Simulation summary

r2SCAN meta-GGA gives NiMnAs (P6_3mc, no. 186) an E_f of -0.39 eV per atom.